DFT results

WIr3 (space group Pm-3m, no. 221) / r²SCAN+SOC / density of states within about 0.2 eV of the Fermi level: 0.650 states/eV per atom
Sr3InO (space group Pm-3m, no. 221), ε_biax = +2% in the (001) plane, all other strains zero / HSE03 / density of states within about 0.2 eV of the Fermi level: 0.728 states/eV per atom / energy relative to the unstrained cell: 5.638 meV/atom / mean in-plane stress, positive in tension: 1.536 GPa
Hf2Pb (space group I4/mmm, no. 139) / r²SCAN+SOC / density of states within about 0.2 eV of the Fermi level: 0.486 states/eV per atom / mean Fermi velocity: 3.533 10⁵ m/s
Ba4PdAu (space group C2/c, no. 15), (0 0 1)-oriented surface, t_film = 12.7 Å / optB88-vdW / density of states within about 0.2 eV of the Fermi level: 0.751 states/eV per atom
HfTa2NbC4 (space group Pmm2, no. 25), keeping the HfTa2VC4 lattice / HSE06 hybrid DFT / density of states within about 0.2 eV of the Fermi level: 0.261 states/eV per atom
Co3Si (space group Fm-3m, no. 225), keeping the Ru3Si lattice / PBEsol+SOC / density of states within about 0.2 eV of the Fermi level: 1.354 states/eV per atom / largest spin moment on one atom: 1.759 μB / largest orbital moment on one atom, in size: 0.156 μB
TaRhAgCu (space group F-43m, no. 216), keeping the TaRhCoCu lattice / HISS / density of states within about 0.2 eV of the Fermi level: 0.626 states/eV per atom / mean Fermi velocity: 3.660 10⁵ m/s
VMo2 (space group P21/m), (001) surface, 14.9 Å film / r²SCAN+SOC / density of states within about 0.2 eV of the Fermi level: 0.655 states/eV per atom
ZrNbSn (space group I4/mmm, no. 139), biaxially strained by +1% in the (110) plane / WC / density of states within about 0.2 eV of the Fermi level: 0.597 states/eV per atom
Sc2SbBi (space group P6_3/mmc, no. 194), biaxially strained by +1.5% in the (0001) plane / HSE06 hybrid DFT / density of states within about 0.2 eV of the Fermi level: 0.142 states/eV per atom / energy relative to the unstrained cell: 4.067 meV/atom / mean in-plane stress, positive in tension: 1.569 GPa
VCo3Zn2 (space group P4/mmm, no. 123) / r2SCAN meta-GGA / density of states within about 0.2 eV of the Fermi level: 0.507 states/eV per atom
Pd3In2 (space group P-3m1, no. 164) / HSE06 hybrid DFT / density of states within about 0.2 eV of the Fermi level: 0.345 states/eV per atom
Hf2Zn3 (space group Cmcm, no. 63), (0 0 1)-oriented surface, t_film = 6.3 Å / DFT-LDA / density of states within about 0.2 eV of the Fermi level: 1.047 states/eV per atom
Ta4NbCN4 (space group P3m1, no. 156) / LDA (VWN) / density of states within about 0.2 eV of the Fermi level: 0.312 states/eV per atom
1T-vanadium(IV) sulfide, +2.4% strain along [11-20], no Poisson relaxation / r²SCAN-L / density of states within about 0.2 eV of the Fermi level: 0.407 states/eV per atom / mean Fermi velocity: 1.384 10⁵ m/s / spin polarisation near the Fermi level: 72.23 % / largest spin moment on one atom: 1.095 μB
TaPd6Cu5 (space group Cmmm, no. 65), (0 1 0)-oriented surface, t_film = 17.6 Å / HSE06 hybrid DFT / density of states within about 0.2 eV of the Fermi level: 0.241 states/eV per atom
HfZn3Ga3 (space group R-3m, no. 166), biaxially strained by -1.5% in the (0001) plane / v2-sregTM / density of states within about 0.2 eV of the Fermi level: 0.260 states/eV per atom
Ti2C (space group R-3m) / DFT (PBEsol) / density of states within about 0.2 eV of the Fermi level: 0.633 states/eV per atom / mean Fermi velocity: 2.962 10⁵ m/s / shear modulus (Hill average): 80.88 GPa / Young's modulus (Hill average): 204.4 GPa / elastic constant C11: 326.0 GPa / elastic constant C12: 80.99 GPa
MnFe3Co2 (space group Cmmm), (010) surface, 11.9 Å film / HSE06 hybrid DFT / density of states within about 0.2 eV of the Fermi level: 0.256 states/eV per atom / spin polarisation near the Fermi level: -19.92 % / largest spin moment on one atom: 3.677 μB
Mo2Ru3Ni (space group P-6m2), +2.25% shear strain between [11-20] and [1-100] / HISS / density of states within about 0.2 eV of the Fermi level: 0.569 states/eV per atom / spin polarisation near the Fermi level: 2.19 % / largest spin moment on one atom: 0.966 μB
ZrIrCoZn (space group F-43m), (110) surface, 4.3 Å film / r2SCAN meta-GGA / density of states within about 0.2 eV of the Fermi level: 0.761 states/eV per atom
ω-titanium, +1% strain along [0001], no Poisson relaxation / r2SCAN meta-GGA (remark: doubtful: the average over energy may be far from the value at the Fermi level itself, and can even change the other way) / density of states within about 0.2 eV of the Fermi level: 0.850 states/eV per atom
NiCu2Zn (space group Fm-3m) / HISS / density of states within about 0.2 eV of the Fermi level: 0.282 states/eV per atom / mean Fermi velocity: 11.48 10⁵ m/s / elastic constant C11: 136.8 GPa / elastic constant C12: 145.1 GPa / elastic constant C44: 104.3 GPa
Ni2CuIn (space group I-4m2, no. 119) / DFT (PBEsol) / density of states within about 0.2 eV of the Fermi level: 0.578 states/eV per atom / mean Fermi velocity: 4.891 10⁵ m/s / shear modulus (Hill average): 50.25 GPa / Young's modulus (Hill average): 136.8 GPa / elastic constant C11: 200.3 GPa / elastic constant C12: 143.7 GPa